Calculated properties

Sr3H4(BH4)2 [C2/m] | r²SCAN | unit cell volume: 379.4 Å³ | number of atoms in the cell: 34 | volume per atom: 11.16 Å³